First-principles data

According to r2SCAN, cubic Ga2Ca6N (space group No. 225) has an rms Fermi velocity ⟨v_F²⟩^(1/2) of 4.04 ×10⁵ m/s.